Simulation summary

compound & space group & case & method & remark & result \\
\hline
HgPb$_{3}$S$_{3}$Se & R3m & - & PET-OMAD-S (machine-learned potential) & - & volume 24.8 Å^3/atom \\
I$_{6}$Mg$_{2}$Sr & C2/m & ultrathin sheet, 2 monolayers & HSE06+D3 & - & cleavage energy E$_{cl}$ 0.12 J/m² \\
BaGa$_{2}$S$_{2}$Se$_{2}$ & Cccm & - & HSE06 hybrid DFT & - & computed minimum direct energy gap 3.55 eV; computed SOC-corrected band gap 3.12 eV \\
Sr2FeO3 & Immm & - & HSE06 hybrid DFT & - & ion-clamped dielectric constant 4.16; n 2.04; Δn 0.180; normal-incidence reflectance below the band gap 0.117; electronic polarisability 11.0 Å³ per formula unit \\
C$_{24}$H$_{16}$Cd$_{2}$N$_{14}$O$_{6}$ & P$\bar{1}$ & - & r2SCAN meta-GGA & - & r2SCAN band gap before spin-orbit correction 2.12 eV \\
ferroelectric orthorhombic zirconium dioxide & - & under +1.5% shear between [010] and [100] & BLYP & doubtful & m$_{e}$* 1.33 m_e \\
lithium sodium carbonate & P$\bar{6}$ & - & r2SCAN shifted to the HSE06 gap & - & ordinary index n$_{o}$ at 589 nm (E ⊥ c) 1.58; RI at 589 nm (along c) 1.42 \\
AsGaGe$_{2}$Si$_{2}$ & P2$_{1}$2$_{1}$2$_{1}$ & - & r2SCANh, of the electrons alone, at long wavelengths & - & n 3.385; Δn 0.059 \\
film of delafossite PtCoO$_{2}$(01$\bar{1}$2) on hexagonal InGaO$_{3}$(11$\bar{2}$0) & - & - & r2SCAN+rVV10 & this method failed a lab check: work of separation & work of separation per unit area 1.35 J/m² \\
AsInS$_{3}$ & Pnma & (001) surface plane, S-terminated, with As beneath, from the bulk band edges & r2SCAN+rVV10 & - & surface electron affinity (EA) 5.19 eV \\
AlIn$_{2}$O$_{6}$V & R3 & - & AM05 & - & net magnetic moment μ 0.20 μB per atom \\
HfNb2 & Cmmm & on the lattice of TaNb2 & HSE06 hybrid DFT & - & lowest q = 0 optical phonon frequency ν$_{opt}$ (minus sign if imaginary) 83.80 cm⁻¹ \\
CaCr$_{3}$O$_{13}$P$_{3}$ & P2$_{1}$/m & - & HSE06 hybrid DFT & - & largest magnitude of the magnetisation integrated over one Cr-centred atomic sphere 2.48 Bohr magnetons \\
GaInNNi$_{6}$ & I$\bar{4}$m2 & - & SCAN+rVV10 & - & computed E$_{gap}$ 0.00 eV \\
C$_{7}$Nb$_{10}$ & C2/m & - & r2SCAN meta-GGA & - & Nb 4d PDOS per atom integrated over occupied states 4.0; mean energy of the filled niobium 4d states measured from the Fermi level -3.33 eV; C 2p PDOS per atom integrated over occupied states 3.2; mean energy of the filled carbon 2p states measured from the Fermi level -4.42 eV \\
yavapaiite-type BaGeO$_{8}$P$_{2}$ & - & conduction electrons & r2SCAN + spin-orbit coupling & - & Seebeck coefficient at 900 K and a carrier concentration of 1e+18 cm⁻³ -637 μV K⁻¹; Seebeck coefficient at 900 K and a carrier concentration of 1e+19 cm⁻³ -440 μV K⁻¹; Seebeck coefficient at 900 K and a carrier concentration of 1e+20 cm⁻³ -257 μV K⁻¹; Seebeck coefficient at 900 K and a carrier concentration of 1e+21 cm⁻³ -122 μV K⁻¹ \\
Tl3MgCd2F9 & P-3m1 & - & r2SCAN meta-GGA & - & E$_{hull}$ 0.0 meV atom⁻¹; cohesive energy of the solid 3.74 eV atom⁻¹; ρ$_{calc}$ 7.27 g/cc; E$_{form}$ (SOC) -2.494 eV atom⁻¹ \\
RbTiTaO5 & Pnma & - & HSE06 hybrid DFT & - & net magnetic moment μ 0.00 μB per atom \\
C$_{13}$H$_{10}$BrN$_{3}$ & P2$_{1}$ & - & r2SCAN+rVV10 & - & m$_{h}$* along a 1.5 m_e; b-axis hole mass m$_{h}$,b 9.9 m_e \\
GeIn$_{2}$Sr$_{3}$ & Cmcm & - & r2SCAN meta-GGA & - & reflectance (λ = 450 nm) 45 %; reflectance (λ = 550 nm) 47 %; reflectance (λ = 633 nm) 46 %; reflectance (λ = 650 nm) 46 % \\
SrLaRh2O6 & Imm2 & - & r2SCAN meta-GGA & - & net magnetic moment μ 0.10 μB per atom \\
Cu$_{3}$Pt$_{4}$Ti$_{2}$ & C2/m & - & r2SCAN meta-GGA & - & Fermi-level DOS including spin-orbit effects 0.47 per eV per atom; atomization energy per atom with SOC 5.28 eV atom⁻¹ \\
As2Se3 & P-3m1 & - & SevenNet-l3i5+D3(BJ) (machine-learned potential) & without LO-TO splitting & highest-frequency Γ mode without LO–TO splitting 270 cm⁻¹ \\
AgCa$_{3}$F$_{20}$Hf$_{3}$ & P6$_{3}$/m & - & r2SCAN meta-GGA & - & E$_{hull}$ 13 meV atom⁻¹; cohesive energy of the solid 5.53 eV atom⁻¹; ρ$_{calc}$ 4.64 g/cc \\